SCAN predicts that MoNbCN (space group Pmm2) has a unit cell volume of 85.62 Å³ and a number of formula units Z of 2.
r2SCAN predicts that SrCaZn (space group Pnma) has a unit cell volume of 439.9 Å³, a number of atoms in the cell of 12 and a volume per atom of 36.66 Å³.
SevenNet-l3i5 (machine-learned potential) gives AlB2-type ScB2 a unit cell volume (3 atoms) of 30.20 Å³ and a volume per atom of 10.07 Å³.
PBEsol gives Sr2Cu2BiSb (space group C2/m) a unit cell volume of 622.4 Å³ and a number of formula units Z of 4.
r2SCAN gives La2Rh2Sn (space group C2/c) a unit cell volume of 470.0 Å³ and a number of formula units Z of 4.
PET-MAD-S 1.6 (machine-learned potential) predicts that SnSi4C5 (space group P3m1) has a unit cell volume of 114.8 Å³ and a number of formula units Z of 1.
vdW-DF-C09 predicts that SnCdSe2 (space group P-4m2) has a unit cell volume (8 atoms) of 261.6 Å³.
r2SCAN+rVV10 predicts that SnSb4Se4 (space group P-3m1) has a unit cell volume (9 atoms) of 253.9 Å³.
HSE06 predicts that Al3InGa6P10 (space group P1) has a unit cell volume (20 atoms) of 417.9 Å³.
r2SCAN+rVV10 gives AcCl2F (space group P63/mmc) a unit cell volume of 205.0 Å³ and a number of atoms in the cell of 8.
r2SCAN gives Ba3Be3As2PH3 (space group R3) a unit cell volume (hexagonal axes) of 653.3 Å³ and a number of formula units Z of 3.
r2SCAN gives Cu2CrAlO4 (space group C2/m) a unit cell volume of 165.3 Å³ and a number of atoms in the cell of 16.